{"formula": "CdZnTe2(001) [zincblende (100)] covered by CdTe(100), coincidence cell 4", "xc": "r²SCAN+rVV10", "work of separation [J/m²]": 1.50, "shortest interatomic distance across the interface [Å]": 2.65, "interface dipole Δ [eV]": -0.05}
{"formula": "Al5O12Y3 garnet", "case": "r²SCAN-relaxed geometry", "measured": "optical gap 6.2 eV (garnet, approximate, ultraviolet absorption)", "xc": "G0W0 from HSE06", "calculated bandgap energy [eV]": 7.83}
{"formula": "Fe2Ni3Pt2", "sg": "#12", "xc": "r²SCAN + SOC", "magnetocrystalline anisotropy energy per unit volume [MJ/m³]": 2.95, "MCA energy [meV per magnetic atom]": 0.32, "anisotropy field Ba [T]": 6.1, "magnetic hardness parameter κ": 1.57, "upper limit of the energy product [kJ/m³]": 298, "spin-only magnetisation [T]": 1.22}
{"formula": "ordered In0.5Ga0.5P0.25As0.75", "sg": "#160", "xc": "DFT (r2SCAN)", "lattice parameter along the a axis [Å]": 4.123, "lattice parameter c [Å]": 40.66, "crystallographic density Dx [g cm⁻³]": 5.200, "mean nearest-neighbour (NN) spacing [Å]": 2.487, "shortest center-to-vertex distance in the In coordination polyhedron [Å]": 2.558, "largest In–ligand distance in the first coordination shell [Å]": 2.639}
{"formula": "CdAl2SeTe3", "sg": "P1", "xc": "DFT (LDA)", "electron band mass [m_0]": 0.16}
{"formula": "B3InP2Sb2", "sg": "#5", "xc": "MACE-MPA-0 (machine-learned potential)", "lowest zone-center optical phonon frequency (negative if imaginary) [cm⁻¹]": 74.08}
{"formula": "ordered Mg0.5Zn0.5Se(110) surface", "sg": "#26", "case": "terminated by MgZnSe2 over MgZnSe2", "xc": "r²SCAN+rVV10", "energy of occupied surface states above the valence band maximum [eV]": 0.13, "isotropic part of the surface stress tensor (positive for tension) [N/m]": 0.1}
{"formula": "DyZn5", "sg": "#191", "xc": "DFT (r2SCAN)", "ωp (E ∥ a) [eV]": 5.0, "ωp (E ∥ c) [eV]": 5.8}
{"formula": "AgSnY", "sg": "#187", "xc": "PET-OMAD-S (machine-learned potential)", "Hill-averaged shear modulus GH [GPa]": 39.27, "E_Hill [GPa]": 99.75, "C11 [GPa]": 141.7, "C12 [GPa]": 66.09, "C13 [GPa]": 44.86, "C33 [GPa]": 85.66}
{"formula": "BaMo6Te8", "sg": "#148", "xc": "r²SCAN+rVV10", "ε2^inter(3 eV)": 16, "ε2^inter(5 eV)": 9.8}
{"formula": "Ca2RuZn6", "sg": "P-3m1", "xc": "DFT (r2SCAN)", "average volume per atom [Å^3/atom]": 17.9}
{"formula": "As2GaIn6P5", "sg": "#8", "case": "Te atom occupying an As lattice site (site 1 of 2), on 1 of 6 sublattice sites", "xc": "r²SCAN+rVV10", "calculated maximum bandgap in the neighbourhood of the Fermi energy [eV]": 0.601, "calculated E_LUMO − E_HOMO [eV]": 0.000}
{"formula": "MgNiPtSc", "sg": "#216", "xc": "DFT (r2SCAN)", "free-carrier plasma frequency [eV]": 6.37, "√⟨v_F²⟩ [×10⁵ m/s]": 6.36, "ρ0λ product [×10⁻¹⁶ Ω m²]": 8.12}
{"formula": "Au(001) on TiO2(110) (brookite structure)", "measured": "Au on TiO2: work of adhesion 0.54 J/m² ((110) face, solid metal particles, ultrahigh vacuum, GISAXS particle shape)", "xc": "r²SCAN+rVV10", "remark": "this method failed a lab check: a work of adhesion's change between two substrates", "work of separation [J/m²]": 0.63, "work of adhesion Wad (at most 2γ_metal) [J/m²]": 0.63, "equilibrium wetting angle θeq [degrees]": 123}
{"formula": "AuPt", "sg": "#59", "xc": "r²SCAN+SOC", "average volume per atom [Å^3/atom]": 16.3}
{"formula": "CuPPtSe2", "sg": "#36", "xc": "DFT (r2SCAN)", "absorption cross section per particle volume (C_abs/V) for a small sphere immersed in water, 400 to 700 nm [μm²/μm³]": 12, "absorption cross section per particle volume (C_abs/V) for a small sphere immersed in water, 700 to 1350 nm [μm²/μm³]": 3.2}
{"formula": "CoO3RbYb", "sg": "#63", "xc": "hybrid DFT (HSE06)", "calculated minimum vertical gap between the valence and conduction bands [eV]": 3.59}
{"formula": "Ge5AsTe4", "sg": "I4/mmm", "xc": "r²SCAN+rVV10", "width of the hyperbolic region [eV]": 0.09, "⟨ε2^inter⟩ (800–2500 nm)": 54}
{"formula": "a-Te0.37As0.32Sb0.31", "xc": "r²SCAN+rVV10", "remark": "a learned potential made the glass; its conductivities tend to be high", "Cahill minimum lattice thermal conductivity at room temperature [W/m·K]": 0.27, "Cahill minimum lattice thermal conductivity κ_min at high temperature [W/m·K]": 0.27, "compressional wave velocity [km/s]": 2.37, "transverse sound velocity [km/s]": 1.26}
{"formula": "AlInN2(100) [wurtzite (11-20)] with a NaCl(100) overlayer", "xc": "r²SCAN+rVV10 with HSE06 band edges", "valence band offset ΔEv (positive if lower in AlInN2) [eV]": -3.15, "conduction band offset ΔEc (positive if lower in AlInN2) [eV]": 1.02}
{"formula": "K2PtSe2", "sg": "#71", "xc": "HLE16", "calculated smallest valence-to-conduction band gap at the same k-point [eV]": 1.703}
{"formula": "Lu2O6W", "sg": "#19", "case": "O-site vacancy, 4a position (0.09, 0.84, 0.03), optimal growth conditions for forming this defect", "xc": "r²SCAN with HSE06 band edges", "formation energy for EF in the middle of the band gap [eV]": -0.02}
{"formula": "CuIr5Sc6", "sg": "#71", "xc": "DFT (r2SCAN)", "Sc–Cu nearest-neighbor distance [Å]": 2.78, "Sc–Ir nearest-neighbor distance [Å]": 2.78}
{"formula": "N5Ti8", "sg": "#115", "xc": "phonons alone in r²SCAN, at 300 K", "conduction-electron mean free path at room temperature calculated with r2SCAN plus any correction for spin-orbit interaction [nm]": 4.2, "resistivity due to phonon scattering at room temperature, calculated with the r2SCAN functional and any correction for spin-orbit interaction [μΩ-cm]": 56.71}
{"formula": "BaCINO", "sg": "#62", "case": "p-type transport", "xc": "r²SCAN + SOC", "peak thermoelectric power factor per relaxation time at room temperature [×10¹⁰ W/(m K² s)]": 7.2, "peak thermoelectric power factor per relaxation time at 600 K [×10¹⁰ W/(m K² s)]": 10, "peak thermoelectric power factor per relaxation time at 900 K [×10¹⁰ W/(m K² s)]": 12}
{"formula": "GaSb/Ga0.6875In0.3125Sb heterostructure, coherently strained to (001)-oriented Ga0.6875In0.3125Sb", "xc": "HSE06 + SOC", "conduction band offset ΔEc (positive if lower in GaSb) [eV]": -0.0829, "valence band offset ΔEv (positive if lower in Ga0.6875In0.3125Sb) [eV]": 0.0687, "calculated band gap Eg of GaSb [eV]": 0.296, "calculated band gap Eg of Ga0.6875In0.3125Sb [eV]": 0.282}
{"formula": "MgIr2Ga", "sg": "P4/mmm", "case": "+0.75% biaxial strain in the (100) plane", "xc": "PET-OMAD-S (machine-learned potential)", "lowest zone-center optical phonon frequency (negative if imaginary) [cm⁻¹]": 81.82}
{"formula": "CuAu-ordered AlCuS2", "case": "Gd atom occupying a Cu lattice site", "xc": "r²SCAN with HSE06 band edges", "remark": "further charges may be stable; 4f levels left out", "ε(2+/0) − Ev [eV]": 1.62, "Ec − ε(2+/0) [eV]": 1.13, "ε(0/2−) − Ev [eV]": 2.63, "Ec − ε(0/2−) [eV]": 0.13}
{"formula": "Cu2RhSc", "sg": "#10", "xc": "DFT (r2SCAN)", "crystallographic density Dx [g cm⁻³]": 8.12, "energy above the convex hull of competing phases [meV/atom]": 48, "cohesive energy Ec [eV atom⁻¹]": 4.80, "total density of states (TDOS) at EF [per eV per atom]": 0.31}
{"formula": "Ba2CeAg2Se5", "sg": "C2/m", "xc": "r²SCAN+rVV10", "mh* along b [m_0]": 0.49, "hole effective mass at 9° from the a axis [m_0]": 1.4, "hole effective mass at 9 degrees from the direction perpendicular to the ab plane [m_0]": 4.5}
{"formula": "SSc4", "sg": "#166", "xc": "DFT (r2SCAN)", "elastic constant C11 [GPa]": 131, "elastic constant C12 [GPa]": 33.9, "elastic constant C13 [GPa]": 30.2, "elastic constant C33 [GPa]": 138, "elastic constant C44 [GPa]": 28.5, "elastic constant C14 [GPa]": -17.5}
{"formula": "ordered CaBr1.5Cl0.5", "sg": "#12", "xc": "r²SCAN+rVV10", "average volume per atom [Å^3/atom]": 30.9}